DFT results

PBEsol+DMFT gives ZrNi2Cd3 (space group P6/mmm) a coefficient of the T-linear term in the electronic heat capacity of 13.596 mJ/(mol K²).